First-principles data

DFT (PBEsol) run on Ca₂Sb₂Sr (space group P-3m1) finished: unit cell volume (Z = 1) = 175.2 Å³
WC run on BGaN₂ (space group R3m) finished: volume of the conventional unit cell (hexagonal axes, 12 atoms) = 106.0 Å³, volume per atom = 8.831 Å³
PET-OMat-S (machine-learned potential) run on La2Ni8AlGa (space group P-6m2) finished: conventional cell volume = 179.4 Å³, number of formula units Z = 1, volume per atom = 14.95 Å³
DFT (PBE) run on LuNiAl2 (space group Cmcm) finished: volume of the conventional unit cell = 273.1 Å³, number of formula units Z = 4
r²SCAN+rVV10 run on Br₅Ca₂Cs (space group I4/mcm) finished: volume of the conventional unit cell (Z = 4) = 1008 Å³
r²SCAN+U run on O₈Si₂V₃ (space group Pc) finished: unit cell volume (Z = 2) = 263.1 Å³
r2SCAN meta-GGA run on scandium orthoaluminate (ScAlO₃) (space group Imma) finished: cell volume = 189.8 Å³, number of atoms in the cell = 20, volume per atom = 9.490 Å³
DFT (PBEsol) run on UIrGa5 (space group P4/mmm) finished: cell volume (7 atoms) = 122.9 Å³, volume per atom = 17.56 Å³
SevenNet-0+D3(BJ) (machine-learned potential) run on In6N5As (space group P31m) finished: cell volume V (12 atoms) = 208.7 Å³
rev-vdW-DF2 run on H₄K₄O (space group Amm2) finished: unit-cell volume (18 atoms) = 354.1 Å³
SevenNet-l3i5 (machine-learned potential) run on SSe₂TeZn₄ (space group P4/mmm) finished: unit cell volume (8 atoms) = 161.2 Å³
PET-MAD-S 1.6 (machine-learned potential) run on AgAu₁₀Zn (space group C2/m) finished: volume of the unit cell = 418.5 Å³, number of formula units Z = 2
r2SCAN meta-GGA run on polar orthorhombic zirconium(IV) oxide finished: conventional cell volume (Z = 4) = 136.9 Å³
r2SCAN meta-GGA run on GaInMg₄N₈Nb₂ (space group Pm) finished: unit cell volume = 210.6 Å³, number of atoms in the cell = 16, volume per atom = 13.17 Å³
r2SCAN meta-GGA run on AlPaPt₅ (space group P4/mmm) finished: conventional cell volume = 120.3 Å³, number of atoms in the cell = 7, volume per atom = 17.18 Å³
r2SCAN meta-GGA run on CCr₃N (space group Cmcm) finished: unit cell volume (20 atoms) = 173.6 Å³
EAM (force field) run on Al₃Cu₂Pt (space group P4/mmm) (remark: doubtful: it relaxed to a cell whose proportions differ from the given one's by over 8%) finished: cell volume V (Z = 1) = 88.58 Å³, volume per atom = 14.76 Å³
MS-B86bl run on GaHf₃ (space group Pm-3n) finished: conventional cell volume = 159.4 Å³, number of formula units Z = 2, volume per atom = 19.93 Å³
DFT (PBEsol) run on AsBaFRu (space group P4/nmm) finished: unit cell volume (8 atoms) = 160.9 Å³, volume per atom = 20.12 Å³
SevenNet-0 (machine-learned potential) run on Ba2CuAuO4 (space group P4/mmm) finished: unit cell volume = 143.5 Å³, number of atoms in the cell = 8
r²SCAN+rVV10 run on Br₄₈Er₇LaNa₂₄ (space group P-1) finished: unit cell volume = 2285 Å³, number of atoms in the cell = 80
DFT-LDA run on Sb₄Sn₃Y (space group Pm-3m) finished: cell volume (Z = 1) = 225.0 Å³
PET-OMAD-S+D3(BJ) (machine-learned potential) run on C₄N₄PtZn (space group P4₂/mcm) finished: conventional cell volume (Z = 2) = 372.6 Å³
r2SCAN meta-GGA run on bismuth orthotantalate (BiTaO₄) (space group I4₁/amd) finished: unit cell volume (Z = 4) = 377.8 Å³